formula; space group; case; theory; remark; result
Si2Te3S; Cm; holes; r²SCAN + SOC; The undoped crystal's own electrons and holes change the coefficient by 10 μV/K or more up to 10¹⁹ per cm³ at 900 K, and the second set's often at heavier doping and lower temperature too. Those values hang on the gap, and on giving electrons and holes the same relaxation time. r2SCAN usually makes a gap too narrow. HSE06 gives these bands a gap of 1.38 eV; "highest power factor over relaxation time (300 K) 11 ×10¹⁰ W/(m K² s); highest power factor over relaxation time (600 K) 24 ×10¹⁰ W/(m K² s); highest power factor over relaxation time (900 K) 28 ×10¹⁰ W/(m K² s)"
LiMgVO4; Cmcm; mobile holes (h⁺); HSE06 + SOC; -; highest power factor over relaxation time (with a coefficient of at least 100 microvolt per K, 300 K) 12 ×10¹⁰ W/(m K² s)
CsSCN; Pnma; mobile holes (h⁺); r²SCAN + SOC; -; "highest power factor over relaxation time (300 K) 18 ×10¹⁰ W/(m K² s); highest power factor over relaxation time (600 K) 22 ×10¹⁰ W/(m K² s); highest power factor over relaxation time (900 K) 21 ×10¹⁰ W/(m K² s)"
Ca3W2N6; I4/mmm; holes; HSE06 + SOC; -; "highest power factor over relaxation time (600 K) 0.33 ×10¹⁰ W/(m K² s); highest power factor over relaxation time (900 K) 0.43 ×10¹⁰ W/(m K² s)"
elpasolite-type (NH4)2NaInF6; -; mobile holes (h⁺); r²SCAN + SOC; The holes are so heavy that they may hop rather than move in bands, which the calculation assumes; "highest power factor over relaxation time (300 K) 22 ×10¹⁰ W/(m K² s); highest power factor over relaxation time (600 K) 25 ×10¹⁰ W/(m K² s); highest power factor over relaxation time (900 K) 25 ×10¹⁰ W/(m K² s)"
KAg2SbS4; I-42m; conduction-band electrons; r²SCAN + SOC; The undoped crystal's own electrons and holes change the coefficient by 10 μV/K or more up to 10¹⁸ per cm³ at 900 K, and the second set's often at heavier doping and lower temperature too. Those values hang on the gap, and on giving electrons and holes the same relaxation time. r2SCAN usually makes a gap too narrow. HSE06 gives these bands a gap of 1.28 eV; "highest power factor over relaxation time (300 K) 2.0 ×10¹⁰ W/(m K² s); highest power factor over relaxation time (600 K) 5.3 ×10¹⁰ W/(m K² s); highest power factor over relaxation time (900 K) 8.8 ×10¹⁰ W/(m K² s)"
Ge2Sb2Se5; P-3m1; mobile holes (h⁺); r²SCAN + SOC; The undoped crystal's own electrons and holes change the coefficient by 10 μV/K or more up to 10¹⁸ per cm³ at 600 K and up to 10¹⁹ at 900 K, and the second set's often at heavier doping and lower temperature too. Those values hang on the gap, and on giving electrons and holes the same relaxation time. r2SCAN usually makes a gap too narrow. HSE06 gives these bands a gap of 0.38 eV; highest power factor over relaxation time (with a coefficient of at least 100 microvolt per K, 300 K) 15 ×10¹⁰ W/(m K² s)
LaPO4; P21/c; holes; HSE06 + SOC; -; "highest power factor over relaxation time (300 K) 7.9 ×10¹⁰ W/(m K² s); highest power factor over relaxation time (600 K) 13 ×10¹⁰ W/(m K² s); highest power factor over relaxation time (900 K) 13 ×10¹⁰ W/(m K² s)"